Computed values

We ran r2SCAN on monoclinic AlBO3 (C2/c, #15) and found that its cell volume (Z = 8) is 320.8 Å³ and its volume per atom is 8.020 Å³.
We ran PBE on tetragonal ErScSb (P4/nmm, #129) and found that its cell volume V is 151.7 Å³ and its number of formula units Z is 2.
We ran r2SCAN+rVV10 on Sc4SSeTe4 (R3m) and found that its cell volume V (hexagonal axes, 30 atoms) is 817.8 Å³.
We ran PBEsol on Pb2GeSiO8 (Pm) and found that its volume of the conventional unit cell (12 atoms) is 135.1 Å³.
When TiZrSnS6 (Cm) is calculated with r2SCAN+D3(BJ), the volume of the unit cell is 394.1 Å³, the number of formula units Z is 2 and the volume per atom is 21.90 Å³.
When tetragonal TaReO6 (P4, #75) is calculated with r2SCAN, the cell volume V is 110.2 Å³ and the number of atoms in the cell is 8.
We ran r2SCAN on orthorhombic SrAuGa2Sn (Imm2, #44) and found that its volume of the unit cell (10 atoms) is 231.7 Å³.
We ran r2SCAN+SOC on tetragonal Zr2AgGa (P4/mmm, #123) and found that its unit cell volume (Z = 1) is 76.40 Å³ and its volume per atom is 19.10 Å³.
When tetragonal FeZn3Te4 (P-42m, #111) is calculated with HSE06, the unit cell volume is 234.3 Å³ and the number of atoms in the cell is 8.
We ran rSCAN on tetragonal NbRhAl5 (P4/mmm, #123) and found that its unit cell volume is 112.2 Å³ and its number of atoms in the cell is 7.
We ran PET-OMat-S (machine-learned potential) on FeCoNi2 (Pmm2) and found that its volume of the conventional unit cell is 132.0 Å³ and its number of formula units Z is 3.
We ran PBEsol on rhombohedral ZrNb2Mo3Co7 (R3m, #160) and found that its volume of the unit cell (hexagonal axes) is 504.8 Å³ and its number of formula units Z is 3.